Computed values

At the r²SCAN+rVV10 level, a film of tetragonal CdZnTe2 (100) [zincblende (110)] on monoclinic ZnAs2 (010) shows a work of separation W_sep of 0.194 J/m², a shortest distance across the interface of 2.68 angstrom and an interface dipole Δ of 0.0528 eV.